interface of Cd₀.₁₈₇₅Zn₀.₈₁₂₅Se with Ge on Ge(110) by HSE06 with spin–orbit coupling (remark: this method failed a lab check: barrier for electrons) => E_c(Ge) - E_c(Cd0.1875Zn0.8125Se) 0.076 eV
In0.9375Ga0.0625As/GaAs0.0625Sb0.9375 on Al0.1875Ga0.8125Sb(001) by HSE06 with spin–orbit coupling => E_c(GaAs₀.₀₆₂₅Sb₀.₉₃₇₅) - E_c(In₀.₉₃₇₅Ga₀.₀₆₂₅As) 0.774 eV, E_v(In₀.₉₃₇₅Ga₀.₀₆₂₅As) - E_v(GaAs₀.₀₆₂₅Sb₀.₉₃₇₅) -0.521 eV, computed E_g(In₀.₉₃₇₅Ga₀.₀₆₂₅As) 0.223 eV, computed E_g(GaAs₀.₀₆₂₅Sb₀.₉₃₇₅) 0.476 eV
NaTaO3/La0.5Bi0.5AlO3 on Sr0.5Pb0.5GeO3(001) by a dielectric-dependent hybrid with spin–orbit coupling (remark: this method failed a lab check: barrier for electrons) => E_c(La₀.₅Bi₀.₅AlO₃) - E_c(NaTaO₃) 0.319 eV
interface of Ge with GaSb₀.₅As₀.₅ on In₀.₁₈₇₅Al₀.₂₅Ga₀.₅₆₂₅As(110) by HSE06 with spin–orbit coupling (remark: this method failed a lab check: barrier for electrons) => E_c(GaSb0.5As0.5) - E_c(Ge) 0.328 eV
KTa0.5Nb0.5O3/PbSnO3 on KTa0.5Nb0.5O3(001) by a dielectric-dependent hybrid with spin–orbit coupling (remark: this method failed a lab check: barrier for electrons) => E_c(PbSnO₃) - E_c(KTa₀.₅Nb₀.₅O₃) 0.376 eV
interface of Al₀.₀₆₂₅In₀.₉₃₇₅P with In₀.₈₁₂₅Ga₀.₁₈₇₅As₀.₂₅P₀.₇₅ on InP(001) by HSE06 with spin–orbit coupling => E_c(In0.8125Ga0.1875As0.25P0.75) - E_c(Al0.0625In0.9375P) -0.161 eV, E_v(Al0.0625In0.9375P) - E_v(In0.8125Ga0.1875As0.25P0.75) -0.173 eV, computed E_g(Al0.0625In0.9375P) 1.483 eV, computed E_g(In₀.₈₁₂₅Ga₀.₁₈₇₅As₀.₂₅P₀.₇₅) 1.149 eV
In0.8125Ga0.1875P/In0.1875Al0.0625Ga0.75As on GaAs(001) by HSE06 with spin–orbit coupling => E_c(In₀.₁₈₇₅Al₀.₀₆₂₅Ga₀.₇₅As) - E_c(In₀.₈₁₂₅Ga₀.₁₈₇₅P) -0.051 eV, E_v(In₀.₈₁₂₅Ga₀.₁₈₇₅P) - E_v(In₀.₁₈₇₅Al₀.₀₆₂₅Ga₀.₇₅As) -0.392 eV, computed E_g(In₀.₈₁₂₅Ga₀.₁₈₇₅P) 1.564 eV, computed E_g(In₀.₁₈₇₅Al₀.₀₆₂₅Ga₀.₇₅As) 1.122 eV
interface of CdTe with Cd₀.₈₇₅Zn₀.₁₂₅Te on CdTe(001) by HSE06 with spin–orbit coupling => E_c(Cd0.875Zn0.125Te) - E_c(CdTe) 0.034 eV, E_v(CdTe) - E_v(Cd0.875Zn0.125Te) -0.031 eV, computed E_g(CdTe) 1.266 eV, computed E_g(Cd0.875Zn0.125Te) 1.270 eV
interface of In₀.₄₃₇₅Ga₀.₅₆₂₅As₀.₅₆₂₅P₀.₄₃₇₅ with GaP₀.₅₆₂₅As₀.₄₃₇₅ on GaAs(110) by HSE06 with spin–orbit coupling => E_c(GaP0.5625As0.4375) - E_c(In0.4375Ga0.5625As0.5625P0.4375) 0.236 eV, E_v(In0.4375Ga0.5625As0.5625P0.4375) - E_v(GaP0.5625As0.4375) 0.119 eV, computed E_g(In₀.₄₃₇₅Ga₀.₅₆₂₅As₀.₅₆₂₅P₀.₄₃₇₅) 1.309 eV, computed E_g(GaP0.5625As0.4375) 1.664 eV
interface of SrHf₀.₅Zr₀.₅O₃ with Ba₀.₅Ca₀.₅Sn₀.₇₅Ti₀.₂₅O₃ on Sr₀.₅Pb₀.₅SnO₃(001) by a dielectric-dependent hybrid with spin–orbit coupling (remark: this method failed a lab check: barrier for electrons) => E_c(Ba0.5Ca0.5Sn0.75Ti0.25O3) - E_c(SrHf0.5Zr0.5O3) -1.36 eV
Ge/Si on Si0.71875Ge0.28125(110) by HSE06 with spin–orbit coupling => E_c(Si) - E_c(Ge) -0.346 eV, E_v(Ge) - E_v(Si) 0.941 eV, computed E_g(Ge) 0.448 eV, computed E_g(Si) 1.04 eV [observed: the interface of Si with Ge: conduction band offset = 0.15 eV (in size, electron affinity difference from n-n heterojunction barriers, current density), valence band offset = 0.21 eV (in size, capacitance-voltage)]
interface of Cd₀.₈₁₂₅Zn₀.₁₈₇₅Se with Cd₀.₅₆₂₅Mg₀.₄₃₇₅S₀.₇₅Se₀.₂₅ on InP(001) by HSE06 with spin–orbit coupling => E_c(Cd0.5625Mg0.4375S0.75Se0.25) - E_c(Cd0.8125Zn0.1875Se) 0.476 eV, E_v(Cd0.8125Zn0.1875Se) - E_v(Cd0.5625Mg0.4375S0.75Se0.25) 0.755 eV, computed E_g(Cd0.8125Zn0.1875Se) 1.46 eV, computed E_g(Cd₀.₅₆₂₅Mg₀.₄₃₇₅S₀.₇₅Se₀.₂₅) 2.69 eV
interface of GaAs with In₀.₃₁₂₅Al₀.₆₈₇₅As₀.₀₆₂₅P₀.₉₃₇₅ on GaAs(110) by HSE06 with spin–orbit coupling => E_c(In₀.₃₁₂₅Al₀.₆₈₇₅As₀.₀₆₂₅P₀.₉₃₇₅) - E_c(GaAs) 0.064 eV, E_v(GaAs) - E_v(In₀.₃₁₂₅Al₀.₆₈₇₅As₀.₀₆₂₅P₀.₉₃₇₅) 0.782 eV, computed E_g(GaAs) 1.304 eV, computed E_g(In₀.₃₁₂₅Al₀.₆₈₇₅As₀.₀₆₂₅P₀.₉₃₇₅) 2.150 eV
Al0.1875Ga0.8125N/Al0.9375Ga0.0625N on Al0.1875Ga0.8125N(0001) by HSE06 with spin–orbit coupling => E_c(Al₀.₉₃₇₅Ga₀.₀₆₂₅N) - E_c(Al₀.₁₈₇₅Ga₀.₈₁₂₅N) 1.02 eV, computed E_g(Al₀.₁₈₇₅Ga₀.₈₁₂₅N) 3.60 eV, computed E_g(Al₀.₉₃₇₅Ga₀.₀₆₂₅N) 5.03 eV
interface of Ga₀.₅₆₂₅Al₀.₄₃₇₅As with MgSe₀.₄₃₇₅S₀.₅₆₂₅ on In₀.₆₈₇₅Al₀.₃₁₂₅P(110) by HSE06 with spin–orbit coupling (remark: this method failed a lab check: barrier for electrons) => E_c(MgSe0.4375S0.5625) - E_c(Ga0.5625Al0.4375As) 0.160 eV
InAs0.6875P0.3125/InAs on InAs(001) by HSE06 with spin–orbit coupling => E_c(InAs) - E_c(InAs₀.₆₈₇₅P₀.₃₁₂₅) -0.138 eV, E_v(InAs₀.₆₈₇₅P₀.₃₁₂₅) - E_v(InAs) -0.073 eV, computed E_g(InAs₀.₆₈₇₅P₀.₃₁₂₅) 0.511 eV, computed E_g(InAs) 0.300 eV
Mg0.1875Cd0.0625Zn0.75O/ZnO on GaN(0001) by HSE06 with spin–orbit coupling => E_c(ZnO) - E_c(Mg₀.₁₈₇₅Cd₀.₀₆₂₅Zn₀.₇₅O) -0.062 eV, computed E_g(Mg₀.₁₈₇₅Cd₀.₀₆₂₅Zn₀.₇₅O) 2.688 eV, computed E_g(ZnO) 2.459 eV
interface of SrTi0.5Hf0.5O3 with LaScO3 on SrTi0.5Hf0.5O3(001) by a dielectric-dependent hybrid with spin–orbit coupling (remark: this method failed a lab check: barrier for electrons) => E_c(LaScO3) - E_c(SrTi0.5Hf0.5O3) 1.66 eV
interface of Pb₀.₅Ba₀.₅SnO₃ with BaTi₀.₇₅Sn₀.₂₅O₃ on PbSnO₃(001) by a dielectric-dependent hybrid with spin–orbit coupling (remark: this method failed a lab check: barrier for electrons) => E_c(BaTi0.75Sn0.25O3) - E_c(Pb0.5Ba0.5SnO3) 0.284 eV
interface of InP₀.₇₅As₀.₂₅ with InP on InP(001) by HSE06 with spin–orbit coupling => E_c(InP) - E_c(InP0.75As0.25) 0.115 eV, E_v(InP0.75As0.25) - E_v(InP) 0.176 eV, computed E_g(InP0.75As0.25) 1.094 eV, computed E_g(InP) 1.384 eV
In0.5Ga0.5As0.0625Sb0.9375/In0.0625Al0.9375Sb on In0.125Al0.875Sb(001) by HSE06 with spin–orbit coupling => E_c(In₀.₀₆₂₅Al₀.₉₃₇₅Sb) - E_c(In₀.₅Ga₀.₅As₀.₀₆₂₅Sb₀.₉₃₇₅) 0.777 eV, E_v(In₀.₅Ga₀.₅As₀.₀₆₂₅Sb₀.₉₃₇₅) - E_v(In₀.₀₆₂₅Al₀.₉₃₇₅Sb) 0.458 eV, computed E_g(In₀.₅Ga₀.₅As₀.₀₆₂₅Sb₀.₉₃₇₅) 0.239 eV, computed E_g(In₀.₀₆₂₅Al₀.₉₃₇₅Sb) 1.47 eV
In0.1875Al0.8125As0.0625P0.9375/In0.5625Al0.375Ga0.0625P on AlAs(001) by HSE06 with spin–orbit coupling => E_c(In₀.₅₆₂₅Al₀.₃₇₅Ga₀.₀₆₂₅P) - E_c(In₀.₁₈₇₅Al₀.₈₁₂₅As₀.₀₆₂₅P₀.₉₃₇₅) 0.383 eV, E_v(In₀.₁₈₇₅Al₀.₈₁₂₅As₀.₀₆₂₅P₀.₉₃₇₅) - E_v(In₀.₅₆₂₅Al₀.₃₇₅Ga₀.₀₆₂₅P) -0.117 eV, computed E_g(In₀.₁₈₇₅Al₀.₈₁₂₅As₀.₀₆₂₅P₀.₉₃₇₅) 1.96 eV, computed E_g(In₀.₅₆₂₅Al₀.₃₇₅Ga₀.₀₆₂₅P) 2.22 eV
interface of Ge with Ga₀.₈₁₂₅In₀.₁₈₇₅P on Ge(110) by HSE06 with spin–orbit coupling (remark: this method failed a lab check: barrier for electrons) => E_c(Ga0.8125In0.1875P) - E_c(Ge) 0.270 eV
Ge0.96875Sn0.03125/ZnSe on GaAs(110) by HSE06 with spin–orbit coupling (remark: this method failed a lab check: barrier for electrons) => E_c(ZnSe) - E_c(Ge₀.₉₆₈₇₅Sn₀.₀₃₁₂₅) 0.110 eV
interface of GaSb with Ga₀.₃₁₂₅Al₀.₆₈₇₅Sb on InAs(001) by HSE06 with spin–orbit coupling => E_c(Ga0.3125Al0.6875Sb) - E_c(GaSb) 0.386 eV, E_v(GaSb) - E_v(Ga0.3125Al0.6875Sb) 0.302 eV, computed E_g(GaSb) 0.610 eV, computed E_g(Ga0.3125Al0.6875Sb) 1.298 eV
interface of LaScO₃ with Sr₀.₅Ba₀.₅TiO₃ on LaScO₃(001) by a dielectric-dependent hybrid with spin–orbit coupling (remark: this method failed a lab check: barrier for electrons) => E_c(Sr0.5Ba0.5TiO3) - E_c(LaScO3) -2.590 eV
interface of BaTiO₃ with NaNb₀.₂₅Ta₀.₇₅O₃ on BaTiO₃(001) by a dielectric-dependent hybrid with spin–orbit coupling (remark: this method failed a lab check: barrier for electrons) => E_c(NaNb0.25Ta0.75O3) - E_c(BaTiO3) 0.164 eV
Ge/Si0.8125Ge0.1875 on Ge(001) by HSE06 with spin–orbit coupling => E_c(Si₀.₈₁₂₅Ge₀.₁₈₇₅) - E_c(Ge) -0.629 eV, E_v(Ge) - E_v(Si₀.₈₁₂₅Ge₀.₁₈₇₅) 0.426 eV, computed E_g(Ge) 0.716 eV, computed E_g(Si₀.₈₁₂₅Ge₀.₁₈₇₅) 0.513 eV
interface of GaSb₀.₂₅As₀.₇₅ with GaSb₀.₄₃₇₅As₀.₅₆₂₅ on InP(001) by HSE06 with spin–orbit coupling => E_c(GaSb0.4375As0.5625) - E_c(GaSb0.25As0.75) 0.143 eV, E_v(GaSb0.25As0.75) - E_v(GaSb0.4375As0.5625) -0.0526 eV, computed E_g(GaSb0.25As0.75) 0.600 eV, computed E_g(GaSb0.4375As0.5625) 0.690 eV
interface of InSb₀.₁₈₇₅As₀.₈₁₂₅ with InAs on GaSb(001) by HSE06 with spin–orbit coupling => E_c(InAs) - E_c(InSb0.1875As0.8125) -0.059 eV, E_v(InSb0.1875As0.8125) - E_v(InAs) 0.211 eV, computed E_g(InSb0.1875As0.8125) 0.111 eV, computed E_g(InAs) 0.263 eV
interface of InAs with In₀.₂₅Al₀.₂₅Ga₀.₅As₀.₅₆₂₅Sb₀.₄₃₇₅ on InP(001) by HSE06 with spin–orbit coupling => E_c(In₀.₂₅Al₀.₂₅Ga₀.₅As₀.₅₆₂₅Sb₀.₄₃₇₅) - E_c(InAs) 0.746 eV, E_v(InAs) - E_v(In₀.₂₅Al₀.₂₅Ga₀.₅As₀.₅₆₂₅Sb₀.₄₃₇₅) -0.194 eV, computed E_g(InAs) 0.319 eV, computed E_g(In₀.₂₅Al₀.₂₅Ga₀.₅As₀.₅₆₂₅Sb₀.₄₃₇₅) 0.871 eV
PbHf0.25Sn0.75O3/SrZrO3 on BaSnO3(001) by a dielectric-dependent hybrid with spin–orbit coupling (remark: this method failed a lab check: barrier for electrons) => E_c(SrZrO₃) - E_c(PbHf₀.₂₅Sn₀.₇₅O₃) 1.512 eV